Within r²SCAN, Ni7RhAs7Se8S [P1] is found to have a conventional cell volume of 403.2 Å³, a number of formula units Z of 1 and a volume per atom of 16.80 Å³.

Within r²SCAN+U, Rb₂Cu(CO₃)₂ [No. 12] is found to have a conventional cell volume of 337.3 Å³, a number of atoms in the cell of 22 and a volume per atom of 15.33 Å³.

Within r²SCAN, Sn2Ta2O7 [C2/c] is found to have a conventional cell volume (44 atoms) of 667.0 Å³.

Al₃Ga₂Sb₂As₃ [No. 8] was studied in HISS, where its conventional cell volume (20 atoms) equals 497.1 Å³.

Si₄C [No. 12] was studied in GFN1-xTB (tight binding), where its conventional cell volume equals 351.1 Å³ and its number of formula units Z equals 4.

Within GGA-PBEsol, HgZnTe2 [P3m1] is found to have a conventional cell volume of 124.8 Å³ and a number of formula units Z of 1.

LiPtCu₆ intermetallic [No. 123] was studied in r²SCAN, where its conventional cell volume (8 atoms) equals 95.20 Å³.

Within r²SCAN+U+rVV10, TlCaCo2Br8 [P-1] is found to have a conventional cell volume of 368.4 Å³ and a number of atoms in the cell of 12.

thallium chromium uranium telluride (Tl₃Cr₂UTe₆) [No. 12] was studied in r²SCAN+rVV10, where its conventional cell volume equals 733.4 Å³, its number of atoms in the cell equals 24 and its volume per atom equals 30.56 Å³.

Within DFT-LDA, YPdAu₂ intermetallic [No. 59] is found to have a conventional cell volume (8 atoms) of 141.7 Å³.

Within GGA-PBE, C15 LaPt₂ is found to have a conventional cell volume of 483.8 Å³, a number of formula units Z of 8 and a volume per atom of 20.16 Å³.

CdHg₃SeS₂Te [No. 8] was studied in HSE12+SOC, where its conventional cell volume equals 455.9 Å³ and its number of formula units Z equals 2.

Within HSE, cesium indium hafnium fluoride (CsInHfF₆) [No. 156] is found to have a conventional cell volume of 177.8 Å³ and a number of atoms in the cell of 9.

lanthanum copper germanide (La₃Cu₂Ge₃) [No. 63] was studied in r²SCAN, where its conventional cell volume (32 atoms) equals 745.6 Å³.

Mg₇Cd intermetallic [No. 187] was studied in GGA-PBEsol, where its conventional cell volume equals 174.9 Å³, its number of formula units Z equals 1 and its volume per atom equals 21.86 Å³.

Within r²SCAN, strontium rhodium oxide (SrRh₂O₄) [No. 227] is found to have a conventional cell volume (Z = 8) of 738.6 Å³.

tin silicide (SnSi₅) [No. 119] was studied in GGA-PBE, where its conventional cell volume (12 atoms) equals 272.3 Å³.

Within r²SCAN+U, NaTlNpBr6 [P-31c] is found to have a conventional cell volume of 673.7 Å³, a number of formula units Z of 2 and a volume per atom of 37.43 Å³.

Within r²SCAN, barium zirconium tin sulfide (BaZr₂SnS₆) [No. 31] is found to have a conventional cell volume (20 atoms) of 483.6 Å³.

thallium barium oxide (Tl₂Ba₃O₆) [No. 139] was studied in r²SCAN, where its conventional cell volume equals 405.7 Å³ and its number of formula units Z equals 2.

Within BEEF-vdW, SrN₃F [No. 11] is found to have a conventional cell volume (10 atoms) of 157.6 Å³.

Within r²SCAN, Ag₂HgSnSeS₃ [No. 8] is found to have a conventional cell volume (16 atoms) of 407.8 Å³ and a volume per atom of 25.49 Å³.

Cs6Au2I3Br [C2] was studied in GGA-PBEsol, where its conventional cell volume equals 1218 Å³ and its number of formula units Z equals 2.

Within r²SCAN, titanium silicide (Ti₃Si₂) [No. 127] is found to have a conventional cell volume of 151.5 Å³ and a number of atoms in the cell of 10.

CuI (cuprous iodide) [No. 12] was studied in HSE06+D3(BJ), where its conventional cell volume (Z = 4) equals 229.3 Å³.

PbZnSn₂SeS₃ [No. 8] was studied in PET-OMat-S (machine-learned potential) (remark: doubtful: it relaxed to a cell whose proportions differ from the given one's by over 8%), where its conventional cell volume equals 434.9 Å³, its number of atoms in the cell equals 16 and its volume per atom equals 27.18 Å³.

CrNb2CN2 [P-3m1] was studied in MACE-MPA-0 (machine-learned potential), where its conventional cell volume (6 atoms) equals 61.06 Å³ and its volume per atom equals 10.18 Å³.

Ru3Pt [Pm-3m] was studied in PET-OMat-S (machine-learned potential), where its conventional cell volume (Z = 1) equals 56.66 Å³.

CsCl-type ScRh was studied in r²SCAN, where its conventional cell volume (Z = 1) equals 33.08 Å³ and its volume per atom equals 16.54 Å³.

GeZrTi₂O₈ [No. 35] was studied in SevenNet-0 (machine-learned potential), where its conventional cell volume equals 267.2 Å³ and its number of formula units Z equals 2.

Within PET-OMAD-S (machine-learned potential), RbAu₅ intermetallic [No. 191] is found to have a conventional cell volume (Z = 1) of 127.2 Å³.

NaScSe2 [R-3m] was studied in r²SCAN+rVV10, where its conventional cell volume (hexagonal axes, Z = 3) equals 271.3 Å³ and its volume per atom equals 22.61 Å³.